Simulation summary

r²SCAN+rVV10 run on monoclinic Bi2InS4Cl [#12] finished: electron effective mass along b = 0.21 m_e, m_e* at 6° from c = 0.28 m_e, m_n* at 6° to the bc-plane normal = 0.47 m_e
r²SCAN+D3(BJ) run on rhombohedral YZnAsO [#166] finished: ΔE_f = -2.06 eV/atom
r2SCAN meta-GGA run on orthorhombic Ba2Ca3Mg2 (110) [#65], top layer Ca, then Ba finished: shift of the outer Ca atoms toward the vacuum, relative to the slab midplane = -0.22 Å
r2SCAN meta-GGA run on monoclinic HfPdZn11 [#12] finished: σ_abs/V for a small spherical nanoparticle in water at λ = 400–700 nm = 13 μm²/μm³, σ_abs/V for a small spherical nanoparticle in water at λ = 700–1350 nm = 4.3 μm²/μm³